DFT results

Ca₂MgN₂ (C2/m) (-0.5% biaxial strain in the (001) plane) was studied in DFT (r2SCAN), where its minimum optical phonon frequency ω_min at the Γ point (imaginary modes negative) equals 147.6 cm-1.
Within rev-vdW-DF2, CaSb2S4 (R-3m) is found to have a minimum optical phonon frequency ω_min at the Γ point (imaginary modes negative) of 37.32 cm-1.